Computed values

We ran vdW-DF3-opt2 on trigonal HfPtSe₆Sn (space group P3m1, No. 156) and found that its cell volume (9 atoms) is 216.8 Å³ and its volume per atom is 24.09 Å³.